At the GGA-PBEsol level, V$_{5}$Sn (Cmmm) shows a unit-cell volume of 169.7 Å³, a number of atoms in the cell of 12 and a volume per atom of 14.14 Å³.

According to GGA-PBEsol, TiP (titanium(III) phosphide) (P6$_{3}$/mmc) has a unit cell volume (8 atoms) of 119.9 Å³.

According to r²SCAN, Sr6La4Zn3Ru2O20 (P1) has a conventional cell volume of 486.5 Å³ and a number of formula units Z of 1.

According to optB88-vdW, HfSeTe (P3m1) has a cell volume V (Z = 1) of 85.84 Å³ and a volume per atom of 28.61 Å³.

At the PET-OMat-S (machine-learned potential) level, CaCd$_{2}$ (P6$_{3}$/mmc) shows a unit-cell volume (12 atoms) of 310.1 Å³.

At the SevenNet-0 (machine-learned potential) level, Pd2GeSi (Pmn21) shows a unit cell volume (8 atoms) of 125.6 Å³.

At the PET-OMAD-S (machine-learned potential) level, Ba4SeS3 (Pm-3m) shows a cell volume V (8 atoms) of 262.3 Å³.

According to PET-MAD-S 1.6 (machine-learned potential), Pb$_{4}$Se$_{3}$Te (Imm2) has a unit cell volume (16 atoms) of 497.2 Å³.

According to PET-MAD-S 1.6 (machine-learned potential), Nb$_{2}$CN (Cmmm) has a conventional cell volume (Z = 6) of 267.9 Å³.

At the GGA-PBE level, Ga$_{2}$Al$_{3}$As$_{4}$Bi (R3m) shows a conventional cell volume (hexagonal axes) of 761.4 Å³, a number of atoms in the cell of 30 and a volume per atom of 25.38 Å³.

At the r²SCAN level, Ti$_{2}$TaAl$_{3}$ (P2/m) shows a unit cell volume of 96.92 Å³, a number of formula units Z of 1 and a volume per atom of 16.15 Å³.

At the r2SCAN+rVV10 level, HgSnBi$_{2}$ (I-42d) shows a unit cell volume of 604.2 Å³ and a number of formula units Z of 4.

At the PET-MAD-S 1.6+D3(BJ) (machine-learned potential) level, Mg$_{2}$Ta$_{4}$Se$_{3}$S$_{5}$ (Pm) shows a unit cell volume of 263.1 Å³ and a number of atoms in the cell of 14.

According to BEEF-vdW, rutile-type nickel difluoride has a cell volume of 71.16 Å³ and a number of formula units Z of 2.

According to rVV10, C12H10Se2 (P21/c) has a unit cell volume of 554.1 Å³, a number of formula units Z of 2 and a volume per atom of 11.54 Å³.

At the GGA-PBEsol level, Bi7O5F11 (C2) shows a unit cell volume of 680.3 Å³ and a number of atoms in the cell of 46.

At the r2SCAN+U level, Sr2Co2O5 (C2) shows a unit cell volume of 250.0 Å³ and a number of formula units Z of 2.

At the r²SCAN level, SrMn$_{6}$Ge$_{6}$ (Cmmm) shows a unit-cell volume (26 atoms) of 440.7 Å³.

At the r²SCAN level, Pd$_{6}$GaAl (P4/mmm) shows a volume of the conventional unit cell of 116.9 Å³, a number of atoms in the cell of 8 and a volume per atom of 14.61 Å³.

According to EAM (force field), TiAl (titanium monoaluminide) (P-3m1) (remark: doubtful: it relaxed to a cell whose proportions differ from the given one's by over 8%) has a unit-cell volume of 70.65 Å³, a number of atoms in the cell of 4 and a volume per atom of 17.66 Å³.

At the r2SCAN+rVV10 level, Sn$_{3}$Se$_{4}$ (C2/m) shows a volume of the conventional unit cell (Z = 2) of 384.5 Å³.

At the rev-vdW-DF2 level, ε-FeSi (P213) shows a volume of the unit cell (Z = 4) of 87.28 Å³.

According to MACE-MPA-0 (a learned potential that was trained on PBE), at its own relaxed structure and not DFT's, A15 Zr$_{3}$Au has a volume of the conventional unit cell of 164.9 Å³ and a number of formula units Z of 2.

According to GGA-PBEsol, In2SbBi (R3m) has a volume of the conventional unit cell (hexagonal axes, Z = 3) of 434.9 Å³.